rhombohedral Sr4Se3S in R-3m, nitrogen at the sulfur position (NS) | r2SCAN+rVV10 with HSE06 band edges | emission width at 300 K (electron capture at charge 0): 0.43 eV
tetragonal DyPS4 in I41/acd, Ni atom occupying a Dy lattice site, site 8a at 0 0.25 0.38 | r2SCAN with HSE06 band edges | emission width at 300 K (electron capture at charge 0): 0.48 eV
monoclinic NaCa2IO6 in P2_1/c, chlorine at the oxygen position (ClO), site 4e at 0.26 0.73 0.43 | r2SCAN with HSE06 band edges | emission width at 300 K (hole capture at charge 0): 0.75 eV
monoclinic YScO2(O2) in Cm, scandium vacancy (VSc) | r2SCAN with HSE06 band edges (remark: further charges may be stable) | emission width at 300 K (electron capture at charge -2): 0.80 eV
WSb2O6 in P-1, W on Sb's site, site 2i at 0.38 0.92 0.33 | r2SCAN with HSE06 band edges (remark: further charges may be stable) | emission width at 300 K (hole capture at charge +2): 0.61 eV
tetragonal CuGa2AsS2 in I-4m2, cobalt at the copper position (CoCu) | r2SCAN with HSE06 band edges (remark: further charges may be stable) | emission width at 300 K (hole capture at charge 0): 0.25 eV
cubic CdTe, tungsten at the cadmium position (WCd) | HSE06 | emission width at 300 K (electron capture at charge +2): 0.30 eV
monoclinic Ba2LaTaO6 in C2/m, lanthanum antisite on the tantalum site (LaTa) | r2SCAN with HSE06 band edges (remark: further charges may be stable) | emission width at 300 K (electron capture at charge -1): 0.43 eV
YAlTeO6 in P-31c, Te on Al's site | r2SCAN with HSE06 band edges (remark: further charges may be stable) | emission width at 300 K (hole capture at charge +2): 0.86 eV
tetragonal MgZn3S4 in I-42m, zinc vacancy (VZn), site 4d at 0 0.5 0.25 | r2SCAN with HSE06 band edges | emission width at 300 K (electron capture at charge -1): 0.40 eV
Li5ReO6 in C2/m, W on Re's site | r2SCAN with HSE06 band edges | emission width at 300 K (electron capture at charge 0): 0.72 eV
rhombohedral CdAlSbTe in R3m, aluminum vacancy (VAl) | r2SCAN+rVV10 with HSE06 band edges (remark: further charges may be stable) | emission width at 300 K (hole capture at charge -3): 0.22 eV